Computed values

Within PBE+U, Fe₁₀Nb₂Gd [Immm, orthorhombic] is found to have a conventional cell volume (Z = 2) of 359.1 Å³.
rock-salt ZrC [Fm-3m] was studied in DFT (r2SCAN), where its conventional cell volume (8 atoms) equals 104.6 Å³ and its volume per atom equals 13.08 Å³.
HgSrSbH [P3m1, trigonal] was studied in r²SCANh, where its conventional cell volume equals 95.44 Å³, its number of atoms in the cell equals 4 and its volume per atom equals 23.86 Å³.
Within DFT (PBEsol), HgCdSn2Sb4 [I-4] is found to have a conventional cell volume of 548.2 Å³, a number of atoms in the cell of 16 and a volume per atom of 34.26 Å³.